First-principles data

GGA-PBEsol predicts that ZrRuN2 (space group R-3m) has a unit cell volume (hexagonal axes) of 124.0 Å³, a number of formula units Z of 3 and a volume per atom of 10.34 Å³.
CHGNet 0.3.0 (machine-learned potential) predicts that pentaniobium trisilicide (space group I4/mcm) has a volume of the unit cell of 520.9 Å³, a number of atoms in the cell of 32 and a volume per atom of 16.28 Å³.